[vdW-DF2] full-Heusler MnRu2Si: volume of the conventional unit cell (Z = 4) = 220.3 Å³, volume per atom = 13.77 Å³
[OFR2] orthorhombic PtRh3 (space group Cmmm, orthorhombic): volume of the conventional unit cell (Z = 2) = 111.6 Å³, volume per atom = 13.95 Å³